## SnSi7 (space group Cmm2)
r²SCAN results
E_form: 0.17 eV per atom

## SmPd4Ag5 (space group P4/mmm)
r²SCAN results
E_form: -0.36 eV per atom

## hexagonal niobium disilicide
PBE0 results
E_form: -0.64 eV per atom
expt.: formation enthalpy -138.1 kJ/mol (hexagonal, 298 K)

## lead zirconate (space group Pbam)
r²SCAN results
E_form: -2.71 eV per atom

## TbCo2Ge2 (space group I4/mmm)
r²SCAN results
E_form: -0.57 eV per atom

## Cu5Al (space group P-62m)
r²SCAN results
E_form: -0.14 eV per atom

## NaLi2Rh3S6 (space group R-3)
AM05 results
E_form: -0.89 eV per atom

## Zr12Ta5C16O2 (space group P-3m1)
r²SCAN results
E_form: -1.14 eV per atom

## LaGd3Y4Bi4 (space group C2/m)
SevenNet-0 (machine-learned potential) results
E_form: -0.66 eV per atom

## VW3S4Te4 (space group P3m1)
PET-OMat-S (machine-learned potential) results
remark: doubtful: it includes the strain energy of another functional's geometry
E_form: -0.27 eV per atom

## PbPtSe3 (space group Cmcm)
r2SCAN+rVV10 results
E_form: -0.41 eV per atom

## In6Sb3Te2Se (space group C2/m)
r²SCAN results
E_form: -0.28 eV per atom

## Gd2GeAt2 (space group R-3m)
r2SCAN+rVV10 results
E_form: -1.24 eV per atom

## Mg4Zn3O7 (space group I4/mmm)
HSE06 results
E_form: -2.20 eV per atom

## Nb4NiAs (space group P4/mcc)
r²SCAN results
E_form: -0.33 eV per atom

## Ni4VSi3 (space group Cmm2)
MACE-MPA-0 (machine-learned potential) results
E_form: -0.37 eV per atom

## NaBiP2S6 (space group P1)
r²SCAN results
E_form: -0.58 eV per atom

## BaSrGaNbO6 (space group R-3m), 2 + 2 superlattice
N12 results
E_form: -2.67 eV per atom

## LaZrAs (space group P4/nmm)
r²SCAN results
E_form: -1.14 eV per atom

## MgRh2Al (space group P4/mmm)
r²SCAN results
E_form: -0.89 eV per atom

## BiRuF7 (space group P21/c)
r2SCAN+rVV10 results
E_form: -2.27 eV per atom

## BeZnTe2 (space group I-42d)
r²SCAN results
E_form: -0.51 eV per atom

## C4H10ClNO2 (space group P21/c)
r2SCAN+rVV10 results
E_form: -0.49 eV per atom

## Ca2Cu6Ge5 (space group I4/mmm)
r²SCAN results
E_form: -0.29 eV per atom

## AgVTeO6 (space group P-31c)
r²SCAN results
E_form: -1.41 eV per atom

## NiS6F2 (space group C2/m)
r2SCAN+rVV10 results
E_form: -0.55 eV per atom

## Mg2Ni3As (space group R-3m)
r²SCAN results
E_form: -0.37 eV per atom

## Hf3RuAl3Si2 (space group P-62m)
r²SCAN results
E_form: -0.69 eV per atom

## ZnNiAl4O8 (space group R3m)
r2SCAN+U results
E_form: -2.86 eV per atom

## RuRhAlGe (space group F-43m)
r²SCAN results
E_form: -0.63 eV per atom

## La6MnSn2S14 (space group P3)
r²SCAN results
E_form: -1.89 eV per atom

## Ti2Se5 (space group P21/m)
r²SCAN results
E_form: -1.10 eV per atom